| crystal | space group | theory | cohesive energy [eV atom⁻¹] |
|---|---|---|---|
| NbMn2 | P63/mmc | DFT-r2SCAN | 4.35 |